Calculated properties

Formula, Space group, Theory, Bulk over shear modulus, Longitudinal sound speed [km/s], Transverse sound speed [km/s], Mean sound speed [km/s], Debye temperature [K], Minimum lattice thermal conductivity [W/(m K)]
Mg7(PO4)2(OH)8, #14, r²SCAN, 1.59, 7.63, 4.46, 4.95, 713, 2.2